Calculated properties

alpha-scandium, uniaxial [0001] strain of -1.5% / DFT (PBEsol) / bulk resistivity at room temperature: 38 micro-ohm cm; vs measured: unstrained Sc (hcp, P63/mmc): resistivity = 61 μΩ cm
silicon containing 10^16.1 In atoms/cm³ and 10^20 Sn atoms/cm³ as grown in a 10^0 bar hydrogen ambient at 610 °C / VASP (PBEsol with hybrid band edges) / log10 of the hole concentration in cm⁻³: 16.07 / acceptor depth: 0.0977 eV / log10 of the compensating charge density in e/cm³: 12.18 / chemical potential excess over saturation: 0.364 eV
Ca5As6P2 (C2/m) / hybrid DFT (HSE06) / calculated smallest direct band-gap energy Eg,dir: 1.65 eV
ordered NaBr0.8Cl0.2 (#166) / DFT (r2SCAN) / formation enthalpy: -1.9 eV atom⁻¹
alpha-SnO (P4/nmm) / DFT (r2SCAN) / mass per unit volume: 6.25 g/cm³ / decomposition energy ΔEd (compound minus competing phases): 41 meV/atom / cohesive energy of the solid: 4.41 eV atom⁻¹; vs measured: density = 6.45 g/cm³ (tetragonal, 298 K), cohesive energy = 837.1 kJ/mol, or 4.338 eV per atom (standard enthalpy of atomisation at 298 K)
RuO2 (ruthenium(IV) oxide) (#136), uniaxial [110] strain of +1% / DFT (PBEsol) / density of electronic states g(E) within roughly 0.2 eV on either side of the Fermi level: 0.582 states/eV per atom / isotropically averaged Drude plasma energy: 3.693 eV / orientationally averaged ρλ figure of merit: 11.25 10⁻¹⁶ Ω m² / E_strain: 1.454 meV/atom / tension-positive uniaxial stress: 4.367 GPa; vs measured: unstrained RuO2 (P42/mnm): plasma energy = 5.22 eV (Drude term of Drude-Lorentz fit, bulk)
As2 Fe1 Li2 Na1 (#122) / a study of an altermagnet's splitting in HSE06 (with r2SCAN's k-mesh correction) (remark: from a coarse k-mesh) / average altermagnetic spin splitting (HSE06): 0.036 eV
Cl2 Hg3 O2 (#14) / r2SCAN+rVV10 / mass per unit volume: 8.61 g/cm³ / decomposition energy ΔEd (compound minus competing phases): -2 meV/atom / cohesive energy of the solid: 2.14 eV atom⁻¹; vs measured: density = 8.53 g/cm³ (black monoclinic)
(SCl2)(SF6)(Cl2)2 (P1) / r2SCAN+D4 / magnetic moment per atom: 0.0 μB/atom
Br1 N3 Sr2 U1 (#129) / hybrid DFT (HSE06) / calculated smallest direct band-gap energy Eg,dir: 2.40 eV
Er1 Pt2 Si2 (#139) / DFT (r2SCAN) (remark: 4f moments left out) / magnetic moment per atom: 0.0 μB/atom
Ba1 I3 Sr1 (#36) / DFT (r2SCAN) / mass per unit volume: 4.58 g/cm³ / decomposition energy ΔEd (compound minus competing phases): 33 meV/atom / cohesive energy of the solid: 3.33 eV atom⁻¹